Calculated properties

crystal & space group & theory & remark & unit cell volume [Å³] & number of atoms in the cell \\
\hline
orthorhombic Zr$_3$SiP & Cmcm & PET-MAD-S 1.6 (machine-learned potential) & doubtful: it relaxed to a cell whose proportions differ from the given one's by over 8% & 399.2 & 20 \\